Computed values

With DFT-HSE06, we obtain for trigonal Hf₆CN₂ (P-31m, #162) a unit cell volume of 143.1 Å³ and a number of atoms in the cell of 9. With DFT-PBE, we obtain for LaNiAsO (P4/nmm) a unit cell volume of 141.3 Å³, a number of formula units Z of 2 and a volume per atom of 17.66 Å³. With DFT-HSE06, we obtain for delafossite AgFeO₂ (R-3m, #166) a volume of the unit cell (hexagonal axes) of 149.9 Å³, a number of formula units Z of 3 and a volume per atom of 12.49 Å³. Calculations on orthorhombic AlB₃N₄ (Pmm2, #25) with GFN1-xTB (tight binding) (remark: doubtful: it relaxed to a cell whose proportions differ from the given one's by over 8%) yield a volume of the unit cell (Z = 1) of 91.71 Å³. Calculations on anatase-type ZrO₂ (I4₁/amd, #141) with DFT (LDA) yield a cell volume of 166.6 Å³, a number of formula units Z of 4 and a volume per atom of 13.89 Å³. Calculations on Bi2SnTe4 (R-3m) with r2SCAN+rVV10 yield a cell volume (hexagonal axes, Z = 3) of 711.7 Å³. Calculations on TiNiAl3 (P3m1) with DFT-r2SCAN yield a unit cell volume (Z = 1) of 79.05 Å³. Calculations on monoclinic GeS₂ (P2₁/c, #14) with HSE06+D3(BJ) yield a unit cell volume of 278.1 Å³ and a number of atoms in the cell of 12. With OFR2, we obtain for L12 TiCo₃ (Pm-3m, #221) a conventional cell volume of 44.97 Å³, a number of formula units Z of 1 and a volume per atom of 11.24 Å³. Calculations on monoclinic PbGaF₅ (C2/c, #15) with DFT-PBEsol yield a cell volume V (Z = 4) of 451.6 Å³. With DFT-PBEsol, we obtain for orthorhombic Mg₂La₃Pt₂AuIn (Amm2, #38) a volume of the conventional unit cell of 419.9 Å³ and a number of formula units Z of 2. With PET-OMat-S (machine-learned potential), we obtain for monoclinic Cd₂Mn₃O₈ (C2/m, #12) (remark: not the ground state) a unit-cell volume (Z = 2) of 308.4 Å³. With DFT-r2SCAN, we obtain for rhombohedral Cu₅S₄Te (R3m, #160) a unit cell volume (hexagonal axes) of 556.7 Å³ and a number of atoms in the cell of 30. Calculations on cubic Si₃C₅ (P-43m, #215) with DFT-PBEsol yield a volume of the conventional unit cell of 73.07 Å³ and a number of formula units Z of 1. With rVV10, we obtain for trigonal HfSn₂S₆ (P-31m, #162) a unit cell volume of 213.1 Å³, a number of atoms in the cell of 9 and a volume per atom of 23.68 Å³. With r2SCAN+rVV10, we obtain for orthorhombic Cs₂MgBeAs₂ (Ibam, #72) a cell volume V (Z = 4) of 658.1 Å³. With MACE-MPA-0 (machine-learned potential), we obtain for monoclinic Mg₂Sn₂GeO₈ (C2/m, #12) a cell volume (Z = 2) of 335.4 Å³ and a volume per atom of 12.90 Å³. Calculations on orthorhombic GeO₂ (C222₁, #20) with DFT-PBEsol yield a cell volume V (24 atoms) of 392.7 Å³. With rVV10, we obtain for trigonal ZrPtSe₃Te (P3m1, #156) a conventional cell volume (6 atoms) of 153.0 Å³. With PBEsol+D3(BJ), we obtain for tetragonal LaInN₂ (P4/mmm, #123) a unit-cell volume of 61.28 Å³, a number of formula units Z of 1 and a volume per atom of 15.32 Å³. With r2SCAN+D3(BJ), we obtain for TiRe3S4Se4 (P3m1) a unit cell volume of 234.3 Å³, a number of atoms in the cell of 12 and a volume per atom of 19.52 Å³. Calculations on tetragonal CoNi₂Ga₃ (P4/mmm, #123) with DFT-r2SCAN yield a unit-cell volume (6 atoms) of 70.72 Å³ and a volume per atom of 11.79 Å³. With DFT-r2SCAN, we obtain for rhombohedral SrCu₄As₂ (R-3m, #166) a unit-cell volume (hexagonal axes, Z = 3) of 352.8 Å³. Calculations on MgHgS2 (Pna21) with SevenNet-0 (machine-learned potential) yield a unit cell volume (16 atoms) of 402.2 Å³.